{"compound": "ScMo2O7F", "space_group": "P2/c", "method": "DFT (r2SCAN)", "elastic constant (C44) [GPa]": 62.0, "elastic constant (C55) [GPa]": 43.7, "elastic constant (C66) [GPa]": 28.1, "elastic constant (C15) [GPa]": 1.4, "elastic constant (C25) [GPa]": 2.2, "elastic constant (C35) [GPa]": -4.2}
{"compound": "La2YIr2", "space_group": "P4/mbm", "method": "DFT (r2SCAN)", "elastic constant (C11) [GPa]": 94.8, "elastic constant (C12) [GPa]": 76.2, "elastic constant (C13) [GPa]": 63.8, "elastic constant (C33) [GPa]": 118, "elastic constant (C44) [GPa]": 18.9, "elastic constant (C66) [GPa]": 28.5}
{"compound": "monoclinic Au2Ga4Sr3", "space_group": "No. 12", "method": "DFT (r2SCAN)", "elastic constant (C11) [GPa]": 79.8, "elastic constant (C12) [GPa]": 41.7, "elastic constant (C13) [GPa]": 28.9, "elastic constant (C22) [GPa]": 100, "elastic constant (C23) [GPa]": 41.4, "elastic constant (C33) [GPa]": 84.6}
{"compound": "BaV(PO4)2", "space_group": "P-1", "method": "r2SCAN+U", "elastic constant (C24) [GPa]": -6.6, "elastic constant (C25) [GPa]": -17.9, "elastic constant (C26) [GPa]": 14.8, "elastic constant (C34) [GPa]": -17.3, "elastic constant (C35) [GPa]": -7.2, "elastic constant (C36) [GPa]": 5.7}
{"compound": "orthorhombic AuCHf2", "space_group": "No. 63", "method": "DFT (r2SCAN)", "elastic constant (C11) [GPa]": 325, "elastic constant (C12) [GPa]": 97.4, "elastic constant (C13) [GPa]": 95.1, "elastic constant (C22) [GPa]": 308, "elastic constant (C23) [GPa]": 134, "elastic constant (C33) [GPa]": 347}
{"compound": "monoclinic Rh3Si5Y2", "space_group": "No. 15", "method": "DFT (r2SCAN)", "elastic constant (C11) [GPa]": 240, "elastic constant (C12) [GPa]": 142, "elastic constant (C13) [GPa]": 102, "elastic constant (C22) [GPa]": 247, "elastic constant (C23) [GPa]": 106, "elastic constant (C33) [GPa]": 234}
{"compound": "orthorhombic BiGeLa", "space_group": "No. 63", "method": "r2SCAN+rVV10", "elastic constant (C11) [GPa]": 122, "elastic constant (C12) [GPa]": 39.4, "elastic constant (C13) [GPa]": 56.5, "elastic constant (C22) [GPa]": 92.7, "elastic constant (C23) [GPa]": 30.7, "elastic constant (C33) [GPa]": 123}
{"compound": "monoclinic Ag2Ba6Pt", "space_group": "No. 14", "method": "DFT (r2SCAN)", "elastic constant (C44) [GPa]": 7.0, "elastic constant (C55) [GPa]": 4.0, "elastic constant (C66) [GPa]": 7.4, "elastic constant (C15) [GPa]": -1.4, "elastic constant (C25) [GPa]": 1.8, "elastic constant (C35) [GPa]": -2.2}
{"compound": "SrCaGa4O8", "space_group": "Imm2", "method": "DFT (r2SCAN)", "elastic constant (C44) [GPa]": 40.6, "elastic constant (C55) [GPa]": 36.9, "elastic constant (C66) [GPa]": 36.6}
{"compound": "monoclinic C22H26CdN4O6", "space_group": "No. 5", "method": "r2SCAN+rVV10", "elastic constant (C11) [GPa]": 22.0, "elastic constant (C12) [GPa]": 13.8, "elastic constant (C13) [GPa]": 8.4, "elastic constant (C22) [GPa]": 33.0, "elastic constant (C23) [GPa]": 12.3, "elastic constant (C33) [GPa]": 17.2}
{"compound": "monoclinic Ga3Mg2Zn", "space_group": "No. 8", "method": "DFT (r2SCAN)", "elastic constant (C11) [GPa]": 97.9, "elastic constant (C12) [GPa]": 41.7, "elastic constant (C13) [GPa]": 37.5, "elastic constant (C22) [GPa]": 115, "elastic constant (C23) [GPa]": 30.4, "elastic constant (C33) [GPa]": 137}
{"compound": "triclinic MnO7P2Zn", "space_group": "No. 2", "method": "r2SCAN+U", "elastic constant (C11) [GPa]": 170, "elastic constant (C12) [GPa]": 129, "elastic constant (C13) [GPa]": 92.3, "elastic constant (C22) [GPa]": 231, "elastic constant (C23) [GPa]": 83.3, "elastic constant (C33) [GPa]": 185}
{"compound": "orthorhombic Mg3Rh4Ta", "space_group": "No. 47", "method": "DFT (r2SCAN)", "elastic constant (C11) [GPa]": 230, "elastic constant (C12) [GPa]": 108, "elastic constant (C13) [GPa]": 112, "elastic constant (C22) [GPa]": 245, "elastic constant (C23) [GPa]": 87.1, "elastic constant (C33) [GPa]": 234}
{"compound": "monoclinic CaLa2S4Y", "space_group": "No. 10", "method": "DFT (r2SCAN)", "elastic constant (C46) [GPa]": 24.9}
{"compound": "monoclinic Ca2GaSn2", "space_group": "No. 12", "method": "DFT (r2SCAN)", "elastic constant (C46) [GPa]": -12.0}
{"compound": "tetragonal Ga9HfSc2", "space_group": "No. 123", "method": "DFT (r2SCAN)", "elastic constant (C11) [GPa]": 152, "elastic constant (C12) [GPa]": 58.9, "elastic constant (C13) [GPa]": 58.1, "elastic constant (C33) [GPa]": 152, "elastic constant (C44) [GPa]": 28.5, "elastic constant (C66) [GPa]": 28.7}
{"compound": "orthorhombic F3Ga", "space_group": "No. 63", "method": "DFT (r2SCAN)", "elastic constant (C11) [GPa]": 162, "elastic constant (C12) [GPa]": 44.3, "elastic constant (C13) [GPa]": -13.7, "elastic constant (C22) [GPa]": 135, "elastic constant (C23) [GPa]": -31.7, "elastic constant (C33) [GPa]": 150}
{"compound": "Y(HSeO3)(SeO3)·2H2O", "space_group": "P212121", "method": "r2SCAN+rVV10", "elastic constant (C44) [GPa]": 15.2, "elastic constant (C55) [GPa]": 11.0, "elastic constant (C66) [GPa]": 21.7}
{"compound": "HfNb2AlC2", "space_group": "P63/mmc", "method": "DFT (r2SCAN)", "elastic constant (C11) [GPa]": 390, "elastic constant (C12) [GPa]": 100, "elastic constant (C13) [GPa]": 122, "elastic constant (C33) [GPa]": 334, "elastic constant (C44) [GPa]": 156}
{"compound": "orthorhombic BFO4Pb3", "space_group": "No. 57", "method": "r2SCAN+rVV10", "elastic constant (C11) [GPa]": 56.4, "elastic constant (C12) [GPa]": 26.3, "elastic constant (C13) [GPa]": 38.1, "elastic constant (C22) [GPa]": 59.2, "elastic constant (C23) [GPa]": 36.8, "elastic constant (C33) [GPa]": 104}
{"compound": "ZrNiZnIn", "space_group": "F-43m", "method": "DFT (r2SCAN)", "elastic constant (C11) [GPa]": 167, "elastic constant (C12) [GPa]": 110, "elastic constant (C44) [GPa]": 68.4}
{"compound": "La3Ag2In", "space_group": "P-3m1", "method": "DFT (r2SCAN)", "elastic constant (C11) [GPa]": 76.3, "elastic constant (C12) [GPa]": 43.4, "elastic constant (C13) [GPa]": 34.4, "elastic constant (C33) [GPa]": 85.3, "elastic constant (C44) [GPa]": 13.6, "elastic constant (C14) [GPa]": -7.2}
{"compound": "orthorhombic AsLi2NaO4", "space_group": "No. 31", "method": "DFT (r2SCAN)", "elastic constant (C44) [GPa]": 20.2, "elastic constant (C55) [GPa]": 46.9, "elastic constant (C66) [GPa]": 48.7}
{"compound": "Sr2Zn4GeSi3", "space_group": "P-4m2", "method": "DFT (r2SCAN)", "elastic constant (C11) [GPa]": 115, "elastic constant (C12) [GPa]": 55.9, "elastic constant (C13) [GPa]": 36.1, "elastic constant (C33) [GPa]": 148, "elastic constant (C44) [GPa]": 35.9, "elastic constant (C66) [GPa]": 40.3}
{"compound": "orthorhombic CdCl4In2", "space_group": "No. 55", "method": "r2SCAN+rVV10", "elastic constant (C44) [GPa]": 9.5, "elastic constant (C55) [GPa]": 11.9, "elastic constant (C66) [GPa]": 12.2}
{"compound": "monoclinic Ta3W", "space_group": "No. 10", "method": "DFT (r2SCAN)", "elastic constant (C46) [GPa]": -4.6}
{"compound": "cubic Ba2FN", "space_group": "No. 227", "method": "DFT (r2SCAN)", "elastic constant (C11) [GPa]": 96.6, "elastic constant (C12) [GPa]": 31.9, "elastic constant (C44) [GPa]": 24.7}
{"compound": "monoclinic KLaO12P4", "space_group": "No. 4", "method": "DFT (r2SCAN)", "elastic constant (C44) [GPa]": 26.0, "elastic constant (C55) [GPa]": 46.2, "elastic constant (C66) [GPa]": 36.8, "elastic constant (C15) [GPa]": -6.1, "elastic constant (C25) [GPa]": -9.2, "elastic constant (C35) [GPa]": -0.8}
{"compound": "Pd3Bi2S2", "space_group": "C2/m", "method": "DFT (r2SCAN)", "elastic constant (C11) [GPa]": 91.6, "elastic constant (C12) [GPa]": 49.2, "elastic constant (C13) [GPa]": 49.8, "elastic constant (C22) [GPa]": 79.6, "elastic constant (C23) [GPa]": 45.5, "elastic constant (C33) [GPa]": 83.7}
{"compound": "monoclinic O9P3Ru", "space_group": "No. 14", "method": "DFT (r2SCAN)", "elastic constant (C11) [GPa]": 125, "elastic constant (C12) [GPa]": 24.9, "elastic constant (C13) [GPa]": 24.3, "elastic constant (C22) [GPa]": 85.5, "elastic constant (C23) [GPa]": 18.0, "elastic constant (C33) [GPa]": 117}
{"compound": "tetragonal AlGa8In2", "space_group": "No. 123", "method": "DFT (r2SCAN)", "elastic constant (C11) [GPa]": 73.8, "elastic constant (C12) [GPa]": 38.7, "elastic constant (C13) [GPa]": 47.0, "elastic constant (C33) [GPa]": 44.4, "elastic constant (C44) [GPa]": 6.1, "elastic constant (C66) [GPa]": 11.5}
{"compound": "monoclinic C4H6N4", "space_group": "No. 15", "method": "r2SCAN+rVV10", "elastic constant (C11) [GPa]": 17.5, "elastic constant (C12) [GPa]": 16.5, "elastic constant (C13) [GPa]": 11.3, "elastic constant (C22) [GPa]": 38.5, "elastic constant (C23) [GPa]": 13.3, "elastic constant (C33) [GPa]": 39.6}